Crystal & Space group & Theory & Result \\
\hline
Al4TeSeS2 & #1 & r²SCAN+D3(BJ) & conventional cell volume (16 atoms) 402.5 Å³ \\
Li20Ni6N9 & P-62m & DFT-r2SCAN & cell volume V 383.2 Å³; number of atoms in the cell 35 \\
Rh & #194 & DFT (LDA) & unit cell volume (4 atoms) 53.20 Å³ \\
LaZr2Pb & #63 & vdW-DF3-opt1 & unit cell volume (Z = 4) 439.3 Å³; volume per atom 27.46 Å³ \\
Rb4K8SbAsBi2 & #44 & DFT-r2SCAN & volume of the conventional unit cell 1450 Å³; number of formula units Z 2; volume per atom 45.31 Å³ \\
TaNbAs2 & #44 & DFT-HSE06 & unit cell volume 137.1 Å³; number of formula units Z 2 \\
HfZrTi2O8 & #6 & DFT-PBE & unit cell volume 141.3 Å³; number of formula units Z 1 \\
BaPb2P2 & #164 & DFT-r2SCAN & cell volume V (5 atoms) 157.9 Å³; volume per atom 31.59 Å³ \\
Y7RhPd40Sn8 & #139 & DFT-r2SCAN & conventional cell volume 1995 Å³; number of atoms in the cell 112 \\
La8PtGe5 & #82 & DFT-r2SCAN & cell volume V 819.0 Å³; number of atoms in the cell 28 \\
Pt5TlP & #123 & DFT-r2SCAN & unit cell volume (Z = 1) 112.8 Å³ \\
W2CrO9 & P-3m1 & DFT-PBEsol & volume of the conventional unit cell (12 atoms) 156.1 Å³; volume per atom 13.01 Å³ \\
TiNi3Pt & #8 & SevenNet-l3i5 (machine-learned potential) & unit cell volume 126.0 Å³; number of atoms in the cell 10 \\
In2AlAs3 & #44 & DFT-PBEsol & conventional cell volume (Z = 2) 314.6 Å³ \\
face-centered cubic Ni & - & DFT-PBEsol & unit cell volume 41.48 Å³; number of atoms in the cell 4 \\
Li2GeTe3 & Cmc21 & HSEsol & conventional cell volume 711.4 Å³; number of atoms in the cell 24 \\
Na2HgO2 & #139 & MACE-MPA-0 (machine-learned potential) & volume of the unit cell (Z = 2) 163.6 Å³ \\
fcc Ti & - & DFT (LDA) & unit cell volume (4 atoms) 64.20 Å³ \\
Zn4S3Se & #38 & MACE-MPA-0 (machine-learned potential) & cell volume 337.2 Å³; number of formula units Z 2 \\
Sr3Si5 & #189 & DFT-PBE & cell volume V 203.9 Å³; number of formula units Z 1 \\
SnSi11 & #8 & MACE-MPA-0 (machine-learned potential) & unit cell volume (Z = 2) 554.5 Å³ \\
Ti2PdTe3Se3 & #146 & vdW-DF3-opt2 & unit cell volume (hexagonal axes, Z = 3) 657.0 Å³ \\
ordered SnSe0.5Te0.5 & #123 & DFT-PBEsol & unit cell volume 114.7 Å³; number of atoms in the cell 4 \\
FeCoPdNi & #99 & PET-OMat-S (machine-learned potential) & unit-cell volume (Z = 1) 49.35 Å³ \\